formula	space group	theory	result
ordered HgTe0.2Se0.8	P3m1	r²SCAN+rVV10	Hg 5d contribution to N(EF) in states per eV per Hg atom 0.005; Te 5s contribution to N(EF) in states per eV per Te atom 0.00; Te 5p contribution to N(EF) in states per eV per Te atom 0.16; Se 4p contribution to N(EF) in states per eV per Se atom 0.016
Ta5Mo3	P2/m	r²SCAN	Ta 5d contribution to N(EF) in states per eV per Ta atom 0.70; Mo 4d contribution to N(EF) in states per eV per Mo atom 0.57
Ni2LaCaGe4	Amm2	r²SCAN	Ca 3d contribution to N(EF) in states per eV per Ca atom 0.23; La 5d contribution to N(EF) in states per eV per La atom 0.47; La 4f contribution to N(EF) in states per eV per La atom 0.078; Ni 3d contribution to N(EF) in states per eV per Ni atom 0.51; Ge 4s contribution to N(EF) in states per eV per Ge atom 0.047; Ge 4p contribution to N(EF) in states per eV per Ge atom 0.27
SnSc2Te	I41/amd	r²SCAN+rVV10	Sc 3d contribution to N(EF) in states per eV per Sc atom 0.24; Sn 5s contribution to N(EF) in states per eV per Sn atom 0.001; Sn 5p contribution to N(EF) in states per eV per Sn atom 0.16; Te 5s contribution to N(EF) in states per eV per Te atom 0.001; Te 5p contribution to N(EF) in states per eV per Te atom 0.052
InIrFeHf	F-43m	r²SCAN	Hf 5d contribution to N(EF) in states per eV per Hf atom 0.23; Fe 3d contribution to N(EF) in states per eV per Fe atom 0.96; Ir 5d contribution to N(EF) in states per eV per Ir atom 0.25; In 5s contribution to N(EF) in states per eV per In atom 0.014; In 5p contribution to N(EF) in states per eV per In atom 0.15
Ir4Ca2GeSi3	P-4m2	r²SCAN	Ca 3d contribution to N(EF) in states per eV per Ca atom 0.34; Ir 5d contribution to N(EF) in states per eV per Ir atom 0.39; Ge 4s contribution to N(EF) in states per eV per Ge atom 0.045; Ge 4p contribution to N(EF) in states per eV per Ge atom 0.47; Si 3p contribution to N(EF) in states per eV per Si atom 0.32
Ga2NbTi3N2	P3m1	r²SCAN	Ti 3d contribution to N(EF) in states per eV per Ti atom 0.87; Nb 4d contribution to N(EF) in states per eV per Nb atom 0.69; Ga 4s contribution to N(EF) in states per eV per Ga atom 0.007; Ga 4p contribution to N(EF) in states per eV per Ga atom 0.15; N 2p contribution to N(EF) in states per eV per N atom 0.059
InAu4Zr5	P4/mmm	r²SCAN	Zr 4d contribution to N(EF) in states per eV per Zr atom 1.30; Au 5d contribution to N(EF) in states per eV per Au atom 0.15; In 5s contribution to N(EF) in states per eV per In atom 0.025; In 5p contribution to N(EF) in states per eV per In atom 0.20
Ca4SnBi2	C2/m	r²SCAN+rVV10	Ca 3d contribution to N(EF) in states per eV per Ca atom 0.001; Sn 5s contribution to N(EF) in states per eV per Sn atom 0.00; Sn 5p contribution to N(EF) in states per eV per Sn atom 0.002; Bi 6s contribution to N(EF) in states per eV per Bi atom 0.00; Bi 6p contribution to N(EF) in states per eV per Bi atom 0.002
Zn3Ni4Mn	R-3m	r²SCAN	Mn 3d contribution to N(EF) in states per eV per Mn atom 0.22; Ni 3d contribution to N(EF) in states per eV per Ni atom 0.28; Zn 3d contribution to N(EF) in states per eV per Zn atom 0.008
CuPd2MgH	P4/mmm	r²SCAN	Pd 4d contribution to N(EF) in states per eV per Pd atom 0.067; Cu 3d contribution to N(EF) in states per eV per Cu atom 0.052; H 1s contribution to N(EF) in states per eV per H atom 0.027
In3Se4	R-3m	r²SCAN+rVV10	In 5s contribution to N(EF) in states per eV per In atom 0.13; In 5p contribution to N(EF) in states per eV per In atom 0.058; Se 4p contribution to N(EF) in states per eV per Se atom 0.092
YScAl2	P4/mmm	r²SCAN	Y 4d contribution to N(EF) in states per eV per Y atom 0.50; Sc 3d contribution to N(EF) in states per eV per Sc atom 0.53; Al 3p contribution to N(EF) in states per eV per Al atom 0.15
Zr9Mo4Si	P63/mmc	r²SCAN	Zr 4d contribution to N(EF) in states per eV per Zr atom 0.66; Mo 4d contribution to N(EF) in states per eV per Mo atom 0.68; Si 3p contribution to N(EF) in states per eV per Si atom 0.32
ordered In2Se2.5S0.5	C2/m	r²SCAN+rVV10	In 5s contribution to N(EF) in states per eV per In atom 0.00; In 5p contribution to N(EF) in states per eV per In atom 0.00; Se 4p contribution to N(EF) in states per eV per Se atom 0.016; S 3p contribution to N(EF) in states per eV per S atom 0.001
Pd2Rh7La3	R-3m	r²SCAN	La 5d contribution to N(EF) in states per eV per La atom 0.27; La 4f contribution to N(EF) in states per eV per La atom 0.052; Rh 4d contribution to N(EF) in states per eV per Rh atom 0.94; Pd 4d contribution to N(EF) in states per eV per Pd atom 0.45
Ti5Si3N	P63/mcm	r²SCAN	Ti 3d contribution to N(EF) in states per eV per Ti atom 0.68; Si 3p contribution to N(EF) in states per eV per Si atom 0.077; N 2p contribution to N(EF) in states per eV per N atom 0.065
Ta4Nb5V	P4/mmm	r²SCAN	Ta 5d contribution to N(EF) in states per eV per Ta atom 1.05; Nb 4d contribution to N(EF) in states per eV per Nb atom 1.12; V 3d contribution to N(EF) in states per eV per V atom 1.10
Bi2In2PtSe2	C2/m	r²SCAN+rVV10	Pt 5d contribution to N(EF) in states per eV per Pt atom 0.17; In 5s contribution to N(EF) in states per eV per In atom 0.067; In 5p contribution to N(EF) in states per eV per In atom 0.11; Bi 6s contribution to N(EF) in states per eV per Bi atom 0.032; Bi 6p contribution to N(EF) in states per eV per Bi atom 0.70; Se 4p contribution to N(EF) in states per eV per Se atom 0.13
Ga3Ru2Ca2	C2/m	r²SCAN	Ca 3d contribution to N(EF) in states per eV per Ca atom 0.18; Ru 4d contribution to N(EF) in states per eV per Ru atom 0.89; Ga 4s contribution to N(EF) in states per eV per Ga atom 0.037; Ga 4p contribution to N(EF) in states per eV per Ga atom 0.33
ZnAgIrMg	F-43m	r²SCAN	Ir 5d contribution to N(EF) in states per eV per Ir atom 0.48; Ag 4d contribution to N(EF) in states per eV per Ag atom 0.067; Zn 3d contribution to N(EF) in states per eV per Zn atom 0.010
Y2Au3Al4Si	P-4m2	r²SCAN	Y 4d contribution to N(EF) in states per eV per Y atom 0.63; Au 5d contribution to N(EF) in states per eV per Au atom 0.074; Al 3p contribution to N(EF) in states per eV per Al atom 0.25; Si 3p contribution to N(EF) in states per eV per Si atom 0.19
Rh5Hf2Sc	Pbam	r²SCAN	Sc 3d contribution to N(EF) in states per eV per Sc atom 0.18; Hf 5d contribution to N(EF) in states per eV per Hf atom 0.32; Rh 4d contribution to N(EF) in states per eV per Rh atom 0.71
GaPdSrGe2	I-4m2	r²SCAN	Sr 4d contribution to N(EF) in states per eV per Sr atom 0.28; Pd 4d contribution to N(EF) in states per eV per Pd atom 0.22; Ga 4s contribution to N(EF) in states per eV per Ga atom 0.069; Ga 4p contribution to N(EF) in states per eV per Ga atom 0.11; Ge 4s contribution to N(EF) in states per eV per Ge atom 0.036; Ge 4p contribution to N(EF) in states per eV per Ge atom 0.26